Experiment gives Zn (P63/mmc) a plasma energy of 10 eV and a plasma energy of 10.01 eV. PBEsol predicts that hcp Zn (space group P63/mmc) has a Drude plasma energy (mean over directions) of 9.219 eV, a Drude plasma energy (in the basal plane) of 8.444 eV, a Drude plasma energy (along c) of 10.60 eV, a resistivity times mean free path, ρλ (mean over directions) of 9.153 10⁻¹⁶ Ω m², a resistivity times mean free path, ρλ (in the basal plane) of 10.49 10⁻¹⁶ Ω m² and a resistivity times mean free path, ρλ (along c) of 7.293 10⁻¹⁶ Ω m². PBEsol predicts that L12 LuAl$_{3}$ (space group Pm$\bar{3}$m, No. 221) has a Drude plasma energy (mean over directions) of 6.117 eV, a resistivity times mean free path, ρλ (mean over directions) of 12.37 10⁻¹⁶ Ω m², a Poisson's ratio (Hill average) of 0.181, a longitudinal speed of sound in a polycrystal of 5.492 km/s, a transverse speed of sound in a polycrystal of 3.429 km/s and an elastic Debye temperature of 430.9 K.